| Formula | Space group | System | Method | Remark | Result |
|---|---|---|---|---|---|
| Sn$_4$As$_3$ | R$\bar{3}$m, no. 166 | - | r2SCAN, from the Fermi surface | - | average plasma frequency (r2SCAN) 4.91 eV |
| Cr$_2$AgScO$_8$ | I$\bar{4}$m2, no. 119 | at a pressure of 12 GPa | mBJ | - | directionally averaged hole effective mass (harmonic mean) 2.016 m_e |
| Bi$_2$Ba$_5$Sb | Pbam, no. 55 | - | r2SCAN+rVV10 | - | mean Bader atomic volume of barium 33.9 Å3; mean Bader atomic volume of bismuth 61.4 Å3; mean Bader atomic volume of antimony 59.2 Å3 |
| NH$_4$Al(CO$_3$)(OH)$_2$ | Pnma, no. 62 | p-type carriers | r2SCAN + SOC | The holes are so heavy that they may hop rather than move in bands, which the calculation assumes | thermopower S with 1e+18 carriers/cm³ at 900 K 807 μV K⁻¹; thermopower S with 1e+19 carriers/cm³ at 900 K 609 μV K⁻¹; thermopower S with 1e+20 carriers/cm³ at 900 K 411 μV K⁻¹; thermopower S with 1e+21 carriers/cm³ at 900 K 212 μV K⁻¹ |
| Os$_3$RuK$_2$O$_{12}$ | C2, no. 5 | - | r²SCAN | - | electric field gradient (EFG) V$_{zz}$ at potassium nuclei -0.91 ×10²¹ V/m²; asymmetry parameter of the electric field gradient at K 0.25; magnitude of the K quadrupole coupling constant 1.32 MHz; maximum potassium nuclear quadrupole resonance (NQR) frequency 0.668 MHz; asymmetry parameter of the electric field gradient at Ru 0.96 |
| Pt$_5$NiMg$_4$ | P4/mmm, no. 123 | - | r²SCAN | - | partial DOS of Ni 3d states at E$_F$ per eV and Ni atom 1.75; partial DOS of Pt 5d states at E$_F$ per eV and Pt atom 0.28 |
| Sr$_3$SiP$_4$ | Pnma, no. 62 | T/K = 300 | r²SCAN | - | cutoff frequency for 50% of the phonon heat transport 42 cm^-1; cutoff frequency for 90% of the phonon heat transport 107 cm^-1 |
| MnCs$_2$GeCl$_6$ | Fm$\bar{3}$m, no. 225 | - | r2SCAN+U+rVV10 | - | electric field gradient (EFG) V$_{zz}$ at chlorine nuclei 11.4 ×10²¹ V/m²; asymmetry parameter of the electric field gradient at Cl 0.00; magnitude of the Cl quadrupole coupling constant 22.6 MHz; maximum chlorine nuclear quadrupole resonance (NQR) frequency 11.3 MHz |
| AlGaN$_2$ | I$\bar{4}$2d, no. 122 | - | r²SCAN | - | maximum thickness-shear electromechanical coupling coefficient k² 1.4 %; maximum effective transverse piezoelectric coefficient e$_{31}$,f 0.44 C/m²; largest energy harvesting figure of merit e$_{31}$,f²/ε 2.5 GPa |
| Ru$_5$TaSc$_4$ | P4/mmm, no. 123 | - | r²SCAN | - | 400–700 nm absorption cross section per volume of a sphere in water in the small-particle limit 12 μm²/μm³; 700–1350 nm absorption cross section per volume of a sphere in water in the small-particle limit 7.6 μm²/μm³ |
| Sc2ZnSi2 | C2/m | - | r²SCAN | - | unscreened Drude plasma energy 2.70 eV; smallest principal value of unscreened ħω_p 2.54 eV; lowest-energy plasmon 15.88 eV; solar energy absorption of an opaque layer 47 %; luminous transmittance T$_{lum}$ for a 10 nm thin film 25 %; width of the hyperbolic frequency range 0.00 eV |
| chalcopyrite SnCdSb$_2$ | - | (110) surface plane, 9.2 Å thick | HISS+SOC | - | calculated lowest direct bandgap 1.214 eV |